Within HSE06 hybrid DFT, zirconium substituting for aluminum (ZrAl) in AlN glass (average over sites) (remark: this method failed its lab check in oxides; a learned potential made the glass) is found to have a (+/0) charge transition level above the VBM of 2.96 eV, a (+/0) charge transition level below the CBM of 0.56 eV, a (0/−) charge transition level above the VBM of 3.10 eV and a (0/−) charge transition level below the CBM of 0.42 eV.
Within r²SCAN with HSE06 band edges, fluorine substituting for selenium (FSe) in kesterite ZnAg2SiSe4 is found to have a (+/−) charge transition level above the VBM of 1.76 eV and a (+/−) charge transition level below the CBM of 0.21 eV.
Within r²SCAN with HSE06 band edges, Ga vacancy in MgGa2GeN4 (space group I-42m) is found to have a (2−/3−) charge transition level above the VBM of 2.76 eV and a (2−/3−) charge transition level below the CBM of 0.66 eV.
Within DD-RSH-CAM, Rh on Si's site in Si2ON2 (space group Cmc21) is found to have a (−/2−) charge transition level above the VBM of 5.18 eV, a (−/2−) charge transition level below the CBM of 2.95 eV, a (2−/3−) charge transition level above the VBM of 6.56 eV and a (2−/3−) charge transition level below the CBM of 1.57 eV.
Within HSE06 hybrid DFT, Cl on O's site next to Fe on Ga's site in β-Ga2O3 (space group C2/m) is found to have a (+/0) charge transition level above the VBM of 3.04 eV and a (+/0) charge transition level below the CBM of 1.14 eV.
Within r²SCAN with HSE06 band edges, a copper vacancy defect (VCu) in copper germanium sulphide (Cu2GeS3) (space group Imm2) is found to have a (0/−) charge transition level above the VBM of 0.04 eV and a (0/−) charge transition level below the CBM of 0.61 eV.
Interstitial P in GaAlP2 (space group R3m) was studied in r²SCAN with HSE06 band edges, where its (2+/+) charge transition level above the VBM equals 0.07 eV, its (2+/+) charge transition level below the CBM equals 2.19 eV, its (+/0) charge transition level above the VBM equals 0.80 eV, its (+/0) charge transition level below the CBM equals 1.47 eV, its (0/−) charge transition level above the VBM equals 1.12 eV and its (0/−) charge transition level below the CBM equals 1.14 eV.
Nitrogen substituting for oxygen (NO) in SrGeTeO6 (space group P312) was studied in DD-RSH-CAM, where its (3+/2+) charge transition level above the VBM equals 1.77 eV, its (3+/2+) charge transition level below the CBM equals 5.41 eV, its (0/−) charge transition level above the VBM equals 4.75 eV and its (0/−) charge transition level below the CBM equals 2.43 eV.
Within r²SCAN with HSE06 band edges, a strontium vacancy defect (VSr) in ZnSrPF (space group P4/nmm) is found to have a (0/−) charge transition level above the VBM of 0.05 eV, a (0/−) charge transition level below the CBM of 1.66 eV, a (−/2−) charge transition level above the VBM of 0.20 eV and a (−/2−) charge transition level below the CBM of 1.51 eV.
Within r2SCAN meta-GGA, As on N's site in wurtzite GaN (space group P63mc) is found to have a (+/0) charge transition level above the VBM of 0.06 eV. Experimentally, GaN (P63mc) has a defect level above the valence band of 0.6 eV (for As, donor-like state, approximate value).
The fluorine self-interstitial (F_i) in Te2O3F2 (space group P-1) was studied in r²SCAN+rVV10 with HSE06 band edges, where its (+/−) charge transition level above the VBM equals 2.02 eV and its (+/−) charge transition level below the CBM equals 2.64 eV.
Within HSE06 hybrid DFT, a tellurium-on-iodine antisite (TeI) in bismuth tellurium iodide (BiTeI) (space group P21/m) (remark: further charges may be stable) is found to have a (0/−) charge transition level above the VBM of 0.17 eV and a (0/−) charge transition level below the CBM of 1.56 eV.